Computed values

ZrFeSi0.5P0.5 (space group Pnma), random alloy
functional: DFT (r2SCAN)
ΔEf: -0.87 eV per atom